Computed values

hexagonal La2O3 (space group #164), vacancy–silicon complex (v_La–Si_La); DFT-r2SCAN (remark: the host may rearrange around Si_La–v_La(+1); Si_La–v_La can rearrange into a lower defect); transition level above valence band (+1/-2) 0.53 eV
Li3NbO4 (space group I-43m), Er on Li's site; DFT-HSE06 (remark: 4f levels left out); transition level above valence band (+2/+1) 4.21 eV; transition level below conduction band (+2/+1) 1.43 eV; transition level above valence band (+1/0) 4.57 eV; transition level below conduction band (+1/0) 1.07 eV; transition level above valence band (0/-1) 4.87 eV; transition level below conduction band (0/-1) 0.77 eV
MgScGaO4 (space group #74), missing magnesium atom; DD-RSH-CAM; transition level above valence band (+2/0) 1.64 eV; transition level below conduction band (+2/0) 4.79 eV; transition level above valence band (0/-1) 2.32 eV; transition level below conduction band (0/-1) 4.10 eV; transition level above valence band (-1/-2) 2.91 eV; transition level below conduction band (-1/-2) 3.51 eV
monoclinic ZrO2 (space group P21/c), N on O's site next to Sc on Zr's site; DFT-r2SCAN (remark: the host may rearrange around N_O–Sc_Zr(+3)); transition level above valence band (+3/+2) 0.84 eV